First-principles data

| compound | space group | theory | product of bulk resistivity and electron mean free path [10⁻¹⁶ Ω m²] | (ρλ)_min (best transport axis) [10⁻¹⁶ Ω m²] | product of bulk resistivity and mean free path along the least favourable axis [10⁻¹⁶ Ω m²] | spin polarization of the current (negative for minority spin) [%] |
|---|---|---|---|---|---|---|
| AlBe2Os2 | P4/mbm | r²SCAN | 19.2 | 18.6 | 19.4 | 0.00 |